Calculated properties

We ran r2SCAN+rVV10 on FeGa<sub>2</sub>S<sub>4</sub> (2L) and found that its normal stiffness is 46.8 GPa/nm, its shear stiffness is 12.0 GPa/nm and its gap between the layers' outermost nuclei is 3.19 Å.